PET-OMat-S (machine-learned potential) gives NTi2Zn (Cmcm, orthorhombic) a cell volume V of 205.1 Å³ and a number of atoms in the cell of 16.
PBEsol predicts that PtSiTi (F-43m, cubic) has a volume of the unit cell of 198.9 Å³ and a number of formula units Z of 4.
SCAN predicts that C40 tantalum disilicide has a unit cell volume (Z = 3) of 128.3 Å³ and a volume per atom of 14.26 Å³.
vdW-DF3-opt2 gives AgIrRu2 (Pmmm, orthorhombic) a volume of the conventional unit cell (4 atoms) of 58.43 Å³.
r2SCAN predicts that LiCdGa (P-6m2) has a unit cell volume (Z = 1) of 55.86 Å³ and a volume per atom of 18.62 Å³.
r2SCAN predicts that Al4N10ScTi5 (P3m1, trigonal) has a volume of the conventional unit cell of 201.2 Å³, a number of formula units Z of 1 and a volume per atom of 10.06 Å³.
vdW-DF2 gives RbBiSe2 (R-3m) a unit cell volume (hexagonal axes) of 428.7 Å³ and a number of atoms in the cell of 12.
rMS-RPBEl predicts that PdCuNiSn2 (P3m1) has a unit cell volume of 86.34 Å³ and a number of atoms in the cell of 5.
r2SCAN gives Cu2Zn4Zr3 (I4_1/amd, tetragonal) a volume of the unit cell (36 atoms) of 579.6 Å³.
r2SCAN predicts that BF16Mg6Rb (P2_1/m, monoclinic) has a volume of the conventional unit cell (48 atoms) of 605.3 Å³.
MACE-MPA-0 (machine-learned potential) predicts that HgPb3Se5Sn (Cm, monoclinic) (remark: doubtful: the cells may differ in a second way, such as a distortion that only some of them made, so their differences needn't come from the stated change) has a volume of the unit cell of 573.5 Å³, a number of formula units Z of 2 and a volume per atom of 28.67 Å³.
EAM (force field) predicts that AgCo2Cu2 (C2/m, monoclinic) has a conventional cell volume (10 atoms) of 128.7 Å³ and a volume per atom of 12.87 Å³.
r2SCAN gives H6O10STi2 (C2/c, monoclinic) a conventional cell volume of 796.5 Å³ and a number of atoms in the cell of 76.
PBE predicts that α-PbO2-type germanium dioxide has a unit-cell volume (Z = 4) of 114.5 Å³ and a volume per atom of 9.546 Å³.
r2SCAN gives silver(III) oxide (Ag2O3) (Fdd2, orthorhombic) a unit cell volume (Z = 8) of 500.4 Å³.
PET-MAD-S 1.6 (machine-learned potential) predicts that CNNbW (Pmma, orthorhombic) has a unit cell volume (Z = 2) of 84.51 Å³ and a volume per atom of 10.56 Å³.